According to SG4, HO₄Rb₃Se in P-43m, No. 215 has a low-frequency dielectric constant of 7.

At the r2SCANh level, Bi2MgTiO6 in R3 shows a low-frequency dielectric constant of 40.

At the r2SCAN level, Ca₄S₄SeSr₂Te in C2, No. 5 shows a low-frequency dielectric constant of 12.

According to r2SCAN, LiGe2N3 in Cmc21 has a low-frequency dielectric constant of 9.

At the r2SCAN level, Ag₂MgS₂Se₂Si in Pc, No. 7 shows a low-frequency dielectric constant of 8.

According to r2SCAN+U and HSE06, Ca3Mg2Fe(CO3)6 in P-1 has a low-frequency dielectric constant of 8.

At the r2SCAN level, AgAlS₂ in P6₃/mmc, No. 194 shows a low-frequency dielectric constant of 9.

According to r2SCAN and HSE06, Ca2Ru3O8 in C2/m has a low-frequency dielectric constant of 14.

According to r2SCAN, BiO₃Rb₃ in P2₁3, No. 198 has a low-frequency dielectric constant of 8.

At the PBEsol level, KO₂Tl in P-3m1, No. 164 (remark: doubtful) shows a low-frequency dielectric constant of 14.

According to PBEsol, BaMoO₄ in I4₁/amd, No. 141 has a low-frequency dielectric constant of 8. Measurements on BaMoO4 (I41/a) find a static permittivity of 9.3 (ceramic, microwave frequency).

According to r2SCAN, CrHLaO₅ in P2₁/c, No. 14 has a low-frequency dielectric constant of 12.